{"compound": "NbIrS4", "space_group": "Pmn21", "method": "r2SCAN+rVV10", "mean phonon frequency ⟨ω⟩ for Ir atoms [cm-1]": 160, "mean phonon frequency ⟨ω⟩ for Nb atoms [cm-1]": 189, "mean phonon frequency ⟨ω⟩ for S atoms [cm-1]": 296}
{"compound": "BaBe2Si2O7", "space_group": "Pmn21", "method": "a fit to the RPA's screening (on r2SCAN's bands)", "screening parameter μ [Å⁻¹]": 1.44}
{"compound": "C12H12AlCl2N", "space_group": "P21, No. 4", "method": "r2SCAN+rVV10", "n(N 2p) per atom summed over filled states": 3.3, "barycentre of the filled part of the N 2p band referenced to the valence band edge Ev [eV]": -5.59, "n(H 1s) per atom summed over filled states": 0.7, "barycentre of the filled part of the H 1s band referenced to the valence band edge Ev [eV]": -5.51, "n(Al 3p) per atom summed over filled states": 0.9, "barycentre of the filled part of the Al 3p band referenced to the valence band edge Ev [eV]": -3.12}
{"compound": "Li2GaAlSi2O8·2H2O", "space_group": "P21, No. 4", "method": "r2SCAN", "effective mass of electrons [m_e]": 0.54}